Computed values

HSE06 with spin–orbit coupling predicts that n-type conduction in silver cadmium indium selenide AgCdInSe$_{3}$ (Cm) has a highest power factor normalised by the relaxation time at 300 K of 1.2 ×10¹⁰ W/(m K² s), a highest power factor normalised by the relaxation time at 600 K of 3.3 ×10¹⁰ W/(m K² s) and a highest power factor normalised by the relaxation time at 900 K of 6.0 ×10¹⁰ W/(m K² s).
r2SCAN with spin–orbit coupling gives n-type conduction in zircon-type erbium orthovanadate a highest power factor normalised by the relaxation time at 300 K of 4.4 ×10¹⁰ W/(m K² s), a highest power factor normalised by the relaxation time at 600 K of 12 ×10¹⁰ W/(m K² s) and a highest power factor normalised by the relaxation time at 900 K of 20 ×10¹⁰ W/(m K² s).
r2SCAN with spin–orbit coupling predicts that n-type conduction in strontium tantalum oxide Sr$_{4}$Ta$_{2}$O$_{9}$ (P6$_{3}$/m) has a highest power factor normalised by the relaxation time at 300 K of 3.1 ×10¹⁰ W/(m K² s), a highest power factor normalised by the relaxation time at 600 K of 6.1 ×10¹⁰ W/(m K² s) and a highest power factor normalised by the relaxation time at 900 K of 7.1 ×10¹⁰ W/(m K² s).
HSE06 with spin–orbit coupling gives hole-type charge carriers in bismuth tin telluride Bi$_{2}$Sn$_{2}$Te$_{5}$ (P-3m1) a highest power factor normalised by the relaxation time at 300 K of 27 ×10¹⁰ W/(m K² s) and a highest power factor normalised by the relaxation time at 600 K of 49 ×10¹⁰ W/(m K² s).
HSE06 with spin–orbit coupling gives holes in Ag6SbAsS6 (R3) a highest power factor normalised by the relaxation time at 300 K of 3.3 ×10¹⁰ W/(m K² s), a highest power factor normalised by the relaxation time at 600 K of 8.9 ×10¹⁰ W/(m K² s) and a highest power factor normalised by the relaxation time at 900 K of 16 ×10¹⁰ W/(m K² s).
r2SCAN with spin–orbit coupling predicts that hole-type charge carriers in CuGa$_{2}$AsS$_{2}$ (I-4m2) (remark: The undoped crystal's own electrons and holes change the coefficient by 10 μV/K or more up to 10¹⁹ per cm³ at 600 K and up to 10¹⁹ at 900 K, and the second set's often at heavier doping and lower temperature too. Those values, of which some even have their sign reversed, hang on the gap, and on giving electrons and holes the same relaxation time. r2SCAN usually makes a gap too narrow. HSE06 gives these bands a gap of 1.14 eV) has a maximum PF/τ at 300 K with a Seebeck coefficient of at least 100 μV/K in magnitude of 13 ×10¹⁰ W/(m K² s).
HSE06 with spin–orbit coupling gives hole-type charge carriers in calcium lanthanum tantalum nitride Ca$_{2}$LaTaN$_{4}$ (Pmn2$_{1}$) a highest power factor normalised by the relaxation time at 300 K of 9.1 ×10¹⁰ W/(m K² s), a highest power factor normalised by the relaxation time at 600 K of 22 ×10¹⁰ W/(m K² s) and a highest power factor normalised by the relaxation time at 900 K of 30 ×10¹⁰ W/(m K² s).
HSE06 with spin–orbit coupling gives hole-type charge carriers in strontium calcium titanium oxide SrCa$_{3}$Ti$_{4}$O$_{12}$ (Pm) a highest power factor normalised by the relaxation time at 300 K of 22 ×10¹⁰ W/(m K² s), a highest power factor normalised by the relaxation time at 600 K of 45 ×10¹⁰ W/(m K² s) and a highest power factor normalised by the relaxation time at 900 K of 54 ×10¹⁰ W/(m K² s).
HSE06 with spin–orbit coupling predicts that holes in Ba3SrGe2 (Ibam) has a maximum PF/τ at 300 K with a Seebeck coefficient of at least 100 μV/K in magnitude of 6.2 ×10¹⁰ W/(m K² s).
HSE06 with spin–orbit coupling gives hole-type charge carriers in barium strontium molybdenum oxide Ba$_{2}$SrMoO$_{6}$ (I4/m) a highest power factor normalised by the relaxation time at 300 K of 23 ×10¹⁰ W/(m K² s), a highest power factor normalised by the relaxation time at 600 K of 25 ×10¹⁰ W/(m K² s) and a highest power factor normalised by the relaxation time at 900 K of 28 ×10¹⁰ W/(m K² s).
r2SCAN with spin–orbit coupling gives electrons in Al5Sb3Te3 (Pmm2) a highest power factor normalised by the relaxation time at 300 K of 15 ×10¹⁰ W/(m K² s), a highest power factor normalised by the relaxation time at 600 K of 49 ×10¹⁰ W/(m K² s) and a highest power factor normalised by the relaxation time at 900 K of 87 ×10¹⁰ W/(m K² s).
HSE06 with spin–orbit coupling gives n-type conduction in monticellite (calcium magnesium orthosilicate) (Pnma) a highest power factor normalised by the relaxation time at 300 K of 2.8 ×10¹⁰ W/(m K² s), a highest power factor normalised by the relaxation time at 600 K of 7.8 ×10¹⁰ W/(m K² s) and a highest power factor normalised by the relaxation time at 900 K of 14 ×10¹⁰ W/(m K² s).
r2SCAN with spin–orbit coupling predicts that holes in PrP (Fm-3m) (remark: The undoped crystal's own electrons and holes change the coefficient by 10 μV/K or more up to 10²⁰ per cm³ at 300 K, up to 10²¹ at 600 K and up to 10²¹ at 900 K, and the second set's often at heavier doping and lower temperature too. Those values, of which some even have their sign reversed, hang on the overlap, and on giving electrons and holes the same relaxation time. r2SCAN can close a real gap. In the DFT code and without spin-orbit coupling, HSE06 gives these bands no gap) has a highest power factor normalised by the relaxation time at 300 K of 5.1 ×10¹⁰ W/(m K² s), a highest power factor normalised by the relaxation time at 600 K of 20 ×10¹⁰ W/(m K² s) and a highest power factor normalised by the relaxation time at 900 K of 41 ×10¹⁰ W/(m K² s).
r2SCAN with spin–orbit coupling gives n-type conduction in silver gold indium oxide AgAuIn$_{2}$O$_{4}$ (P-6m2) (remark: The undoped crystal's own electrons and holes change the coefficient by 10 μV/K or more up to 10²⁰ per cm³ at 300 K, up to 10²⁰ at 600 K and up to 10²⁰ at 900 K, and the second set's often at heavier doping and lower temperature too. Those values, of which some even have their sign reversed, hang on the overlap, and on giving electrons and holes the same relaxation time. r2SCAN can close a real gap. HSE06 gives these bands a gap of 0.59 eV) a highest power factor normalised by the relaxation time at 300 K of 1.6 ×10¹⁰ W/(m K² s) and a highest power factor normalised by the relaxation time at 600 K of 3.4 ×10¹⁰ W/(m K² s).
HSE06 with spin–orbit coupling predicts that n-type conduction in Ag$_{2}$SiSe$_{3}$ (Cc) has a highest power factor normalised by the relaxation time at 300 K of 1.9 ×10¹⁰ W/(m K² s), a highest power factor normalised by the relaxation time at 600 K of 5.2 ×10¹⁰ W/(m K² s) and a highest power factor normalised by the relaxation time at 900 K of 9.7 ×10¹⁰ W/(m K² s).
r2SCAN with spin–orbit coupling gives n-type conduction in Ag$_{2}$GeTe$_{2}$S (Cmc2$_{1}$) (remark: The undoped crystal's own electrons and holes change the coefficient by 10 μV/K or more up to 10¹⁹ per cm³ at 600 K and up to 10²⁰ at 900 K, and the second set's often at heavier doping and lower temperature too. Those values hang on the gap, and on giving electrons and holes the same relaxation time. r2SCAN usually makes a gap too narrow. HSE06 gives these bands a gap of 0.62 eV) a maximum PF/τ at 300 K with a Seebeck coefficient of at least 100 μV/K in magnitude of 1.3 ×10¹⁰ W/(m K² s).